Simulation summary

Calculations on β-MgMoO<sub>4</sub> with r2SCAN yield a cell volume V of 640.3 Å³ and a number of atoms in the cell of 48.
With CHGNet 0.3.0 (machine-learned potential), we obtain for HfZr3O8 (P-4m2) a cell volume V of 139.5 Å³, a number of formula units Z of 1 and a volume per atom of 11.62 Å³.
Calculations on Al6BAs7 (R3m) with PET-MAD-S 1.6 (machine-learned potential) yield a cell volume V (hexagonal axes) of 908.9 Å³, a number of formula units Z of 3 and a volume per atom of 21.64 Å³.
Calculations on CdZn<sub>2</sub>SeTe<sub>2</sub> (P2) with Stillinger-Weber (force field) (remark: doubtful: it relaxed to a cell whose proportions differ from the given one's by over 8%) yield a cell volume V (6 atoms) of 158.9 Å³.
Calculations on AgLuS2 (I41md) with r²SCAN+rVV10 yield a cell volume V (16 atoms) of 330.7 Å³ and a volume per atom of 20.67 Å³.
Calculations on Pb<sub>3</sub>Ge<sub>3</sub>S<sub>2</sub>Se<sub>4</sub> (P-3m1) with SevenNet-l3i5 (machine-learned potential) yield a cell volume V (Z = 1) of 305.9 Å³.
With PBEsol, we obtain for MgRuIrSn (F-43m) a cell volume V (16 atoms) of 246.3 Å³ and a volume per atom of 15.39 Å³.
Calculations on P<sub>2</sub>Sb<sub>2</sub>S<sub>3</sub> (R-3m) with rVV10 yield a cell volume V (hexagonal axes) of 466.5 Å³ and a number of formula units Z of 3.
With r2SCAN, we obtain for Pd<sub>4</sub>As (P-42<sub>1</sub>c) a cell volume V of 154.8 Å³, a number of atoms in the cell of 10 and a volume per atom of 15.48 Å³.
With MS2, we obtain for Zr2CN (P4/mmm) a cell volume V of 149.7 Å³ and a number of formula units Z of 3.
With r²SCAN+U, we obtain for MnFe<sub>3</sub>In<sub>3</sub>GaO<sub>12</sub> (P6<sub>3</sub>/mmc) a cell volume V (40 atoms) of 456.8 Å³.
With r2SCAN, we obtain for FeSO<sub>4</sub> (Pmn2<sub>1</sub>) (remark: not the ground state) a cell volume V of 132.9 Å³, a number of formula units Z of 2 and a volume per atom of 11.07 Å³.
With r²SCAN+rVV10, we obtain for SnSi9 (I-4m2) a cell volume V of 426.0 Å³, a number of atoms in the cell of 20 and a volume per atom of 21.30 Å³.
With PBEsol, we obtain for MgGaAlO<sub>4</sub> (Imma) a cell volume V (Z = 4) of 279.3 Å³.
Calculations on Zr2NbCo6Sn3 (Immm) with PBEsol yield a cell volume V of 352.2 Å³ and a number of atoms in the cell of 24.
Calculations on NaYSn (P6<sub>3</sub>/mmc) with PBE yield a cell volume V (Z = 2) of 162.7 Å³.
Calculations on CeZnMg (P6<sub>3</sub>/mmc) with SevenNet-l3i5 (machine-learned potential) yield a cell volume V (Z = 2) of 136.6 Å³.
With HSE06, we obtain for CePO<sub>4</sub> (P2<sub>1</sub>/c) a cell volume V (Z = 4) of 302.9 Å³.
With r2SCAN, we obtain for Nb<sub>5</sub>Pt (C2/m) a cell volume V (Z = 2) of 210.1 Å³.
With rev-vdW-DF2, we obtain for GdAg<sub>2</sub> (I4/mmm) a cell volume V (Z = 2) of 130.1 Å³.
Calculations on Ni<sub>2</sub>SnTe (P-6m2) with r2SCAN yield a cell volume V (4 atoms) of 69.60 Å³.
With rev-vdW-DF2, we obtain for As (Pm-3m) a cell volume V (1 atom) of 20.17 Å³ and a volume per atom of 20.17 Å³.
Calculations on Rb<sub>2</sub>SCl<sub>4</sub>IBr (I4mm) with PBEsol yield a cell volume V of 528.0 Å³ and a number of atoms in the cell of 18.
With r2SCAN, we obtain for Ni<sub>12</sub>Pd<sub>2</sub>Si<sub>7</sub> (P-6) a cell volume V of 236.5 Å³ and a number of formula units Z of 1.
Calculations on BaIr<sub>2</sub> (Fd-3m) with r2SCAN yield a cell volume V of 488.4 Å³ and a number of formula units Z of 8.
With r²SCAN+U, we obtain for Cu<sub>2</sub>Cr<sub>2</sub>O<sub>7</sub> (Fdd2) a cell volume V of 1074 Å³ and a number of formula units Z of 8.
Calculations on La<sub>3</sub>CuAl<sub>3</sub>Si<sub>2</sub> (P-62m) with PBEsol yield a cell volume V (9 atoms) of 192.0 Å³.
With r2SCAN, we obtain for Mg4Hg3S6Se (R3m) a cell volume V (hexagonal axes, 42 atoms) of 1032 Å³.
Calculations on CrRu<sub>4</sub>Ga<sub>3</sub> (I4/mmm) with r2SCAN yield a cell volume V (Z = 2) of 215.2 Å³ and a volume per atom of 13.45 Å³.
Calculations on LaYNiS<sub>5</sub> (P2<sub>1</sub>/m) with r²SCAN+rVV10 yield a cell volume V of 652.2 Å³ and a number of formula units Z of 4.
Calculations on B20 RuSi with r²SCAN+rVV10 yield a cell volume V of 103.5 Å³, a number of formula units Z of 4 and a volume per atom of 12.94 Å³.
Calculations on Cs<sub>2</sub>PuCl<sub>6</sub> (P-3m1) with HISS yield a cell volume V (9 atoms) of 301.3 Å³.